First-principles data

Task: estimate the r²SCAN+rVV10 result for BrI2Pd (No. 9).
Answer: volume of the conventional unit cell 976.3 Å³ and number of atoms in the cell 32

Q: What does MACE-MPA-0 (machine-learned potential) give for titanite-type AlCaO5Ta?
A: The volume of the conventional unit cell (32 atoms) is 418.5 Å³.

Task: estimate the r²SCAN+SOC result for LaPt4Si4Th (No. 65).
Answer: volume of the conventional unit cell (20 atoms) 361.6 Å³

Q: What does PBE+U give for Mn2O3Rb (No. 166)?
A: The volume of the conventional unit cell (hexagonal axes) is 659.2 Å³ and the number of atoms in the cell is 36.

Task: estimate the r²SCAN+rVV10 result for As3Cs2Mo3 (No. 187).
Answer: volume of the conventional unit cell (16 atoms) 444.3 Å³ and volume per atom 27.77 Å³

Q: What does HSE give for Ge3Mg4Sr (No. 123)?
A: The volume of the conventional unit cell is 181.7 Å³ and the number of formula units Z is 1.

Q: What does MACE-MPA-0 (machine-learned potential) give for Al2O7V2 (No. 15)?
A: The volume of the conventional unit cell (Z = 4) is 518.2 Å³.

Task: estimate the PET-MAD-S 1.6 (machine-learned potential) result for AgAuBaGe2 (No. 119).
Answer: volume of the conventional unit cell 226.1 Å³ and number of atoms in the cell 10

Q: What does PET-OMAD-S (machine-learned potential) give for chalcopyrite CuAlSe2 (I-42d)?
A: The volume of the conventional unit cell (Z = 4) is 340.7 Å³ and the volume per atom is 21.29 Å³.

Q: What does GGA-PBEsol give for BCLi2 (No. 160)?
A: The volume of the conventional unit cell (hexagonal axes) is 118.2 Å³ and the number of formula units Z is 3.

Q: What does r²SCAN give for AgAuI2 (C2)?
A: The volume of the conventional unit cell is 272.6 Å³ and the number of formula units Z is 2.

Task: estimate the r²SCAN result for AgAlCr4S8 (F-43m).
Answer: volume of the conventional unit cell (Z = 4) 1027 Å³

Task: estimate the r²SCAN result for HfPt3Si4 (Pm).
Answer: volume of the conventional unit cell 128.4 Å³ and number of atoms in the cell 8

Task: estimate the PET-OMat-S (machine-learned potential) result for Mg4PbPd6Sn (No. 12).
Answer: volume of the conventional unit cell (24 atoms) 414.3 Å³ and volume per atom 17.26 Å³

Task: estimate the WC result for AsCuNa (No. 194).
Answer: volume of the conventional unit cell 120.7 Å³, number of atoms in the cell 6 and volume per atom 20.11 Å³

Q: What does PET-MAD-S 1.6 (machine-learned potential) give for Ge2PdPt (No. 31)?
A: The volume of the conventional unit cell is 130.3 Å³ and the number of atoms in the cell is 8.